Calculated properties

When Ba3P4 [Fdd2] is calculated with r2SCAN+rVV10 and r2SCAN, the mean electronic permittivity is 8.53. We ran r2SCAN meta-GGA on Ba5Sb2O10 [Cmc2_1] and found that its mean electronic permittivity is 3.76. When monoclinic InSe [C2/m] is calculated with r2SCAN meta-GGA, the mean electronic permittivity is 9.90, the mean static permittivity is 16.0, the mean polar phonon is 24 meV and the mean phonon is 16 meV. As measured, InSe (phase not stated) has an electronic permittivity of 4.9 (along c) and a static permittivity of 10.6.